DFT results

Formula & Space group & Case & Method & Result \\
\hline
Pd12SiBi3 & No. 123 & - & r2SCAN meta-GGA & average atomic basin volume of palladium from Bader analysis 16.2 Å³; average atomic basin volume of silicon from Bader analysis 12.4 Å³; average atomic basin volume of bismuth from Bader analysis 18.9 Å³ \\
titanium(III) sulfate & No. 2 & V_O[0] defect, 2i site at (0.12, 0.89, 0.76), O-rich conditions & r²SCAN+U & E_f 3.1 eV \\
La4ScGa3O12 & P-1 & - & DFT (PBEsol) & Hill-averaged shear modulus G_H 81.12 GPa; Young's modulus E in the Hill approximation 210.0 GPa; Poisson's ratio from the Hill-averaged bulk and shear moduli 0.294; longitudinal wave speed c_L in a polycrystal 6.360 km/s; transverse wave speed c_T in a polycrystalline solid 3.433 km/s \\
copper tungstate & No. 2 & - & r²SCAN+U & ΔE_f -1.7 eV per atom \\